Simulation summary

r2SCAN+U+rVV10 predicts that the (11-1) surface plane of O₆Ti₂W (P-31m, no. 162) has an E_surf of 1.34 J m-2.
r2SCAN+rVV10 predicts that the (110) surface plane of Heusler Co₂FeGe (Fm-3m, no. 225) has an E_surf of 2.30 J m-2.
hybrid DFT (HSE06) predicts that the (001) surface plane of PdRh₄ (Immm, no. 71) (slab thickness = 13.5 Å) (remark: doubtful: it includes the strain energy of another functional's geometry) has an E_surf of 2.56 J m-2.
DFT (r2SCAN) gives the (10-10) surface plane of CuKPt₄ (P-6m2, no. 187) an E_surf of 1.25 J m-2.